Q: What does DD-r2SCANH+SOC give for Zr2Pt2GaBi (I-42d) (+2% biaxial strain in the (110) plane, other dimensions held)?
A: The calculated bandgap is 1.07 eV.

Task: estimate the DD-r2SCANH result for TlScLi2S2Se2 (P1, triclinic) (-1.5% uniaxial strain along [010]).
Answer: calculated bandgap 2.99 eV

Task: estimate the HSE06 result for Ba2NiTaO6 (Fm-3m).
Answer: calculated bandgap 0.00 eV

Task: estimate the HISS result for MgSc2SiO6 (R3).
Answer: calculated bandgap 7.56 eV

Task: estimate the HSE06 result for hexagonal terbium sesquioxide (remark: 4f levels left out).
Answer: calculated bandgap 5.66 eV
Measurements on Tb2O3 (Ia-3) find a band gap of 3.8 eV.

Task: estimate the r2SCAN result for Ga4Ca5SrAs8 (C2, monoclinic).
Answer: calculated bandgap 0.96 eV

Q: What does r2SCAN give for Ti3ON (Imm2, orthorhombic)?
A: The calculated bandgap is 0.00 eV.

Task: estimate the HISS+SOC result for Fe4Y2Si3Ge (Amm2, orthorhombic) (+1.2% biaxial strain in the (001) plane).
Answer: calculated bandgap 0.00 eV

Q: What does r2SCAN give for Cu2LaP2 (I4/mmm, tetragonal)?
A: The calculated bandgap is 0.00 eV.

Q: What does DD-r2SCANH with spin-orbit coupling give for Cd2Ti3O8 (C2/m)?
A: The calculated bandgap is 4.70 eV.

Task: estimate the B3LYP result for Nb2CuTl3Se12 (P2_1/c, monoclinic) (on the r2SCAN+rVV10 structure) (remark: it relaxed far from the starting structure).
Answer: calculated bandgap 2.09 eV

Task: estimate the WC result for TiSi3C4 (Amm2) (+2% biaxial strain in the (001) plane, other dimensions held).
Answer: calculated bandgap 1.37 eV

Task: estimate the r2SCANh result for GaCu2BS4 (I-4, tetragonal).
Answer: calculated bandgap 2.91 eV

Q: What does HSE06 give for La5As2O10Br (C2/m, monoclinic)?
A: The calculated bandgap is 4.42 eV.

Task: estimate the PBEsol+DMFT result for Ni2In2Co (I4mm, tetragonal).
Answer: calculated bandgap 0.00 eV

Q: What does HSE06 give for C6H5N3OS (P2_1, monoclinic)?
A: The calculated bandgap is 3.50 eV.

Q: What does HSE06 give for NaBaH (P4/nmm)?
A: The calculated bandgap is 0.00 eV.

Q: What does HSE06 give for TlSrVS4 (P21/m)?
A: The calculated bandgap is 2.36 eV.

Task: estimate the optB86b-vdW result for CaKClBr2 (Cmcm, orthorhombic).
Answer: calculated bandgap 4.57 eV

Q: What does r2SCAN+rVV10 give for VFe2Se4 (C2/m, monoclinic)?
A: The calculated bandgap is 0.00 eV.

Task: estimate the TPSS result for potassium tetrachloroplatinate(II) (P4/mmm, tetragonal).
Answer: calculated bandgap 1.99 eV

Q: What does DD-RSH-CAM give for ZnBe3Se4 (P-43m, cubic) (at 10 GPa)?
A: The calculated bandgap is 3.77 eV.

Q: What does HSE06 give for barium hexaboride (Pm-3m, cubic)?
A: The calculated bandgap is 0.39 eV.

Task: estimate the r2SCAN result for CoZrAs (F-43m, cubic).
Answer: calculated bandgap 1.37 eV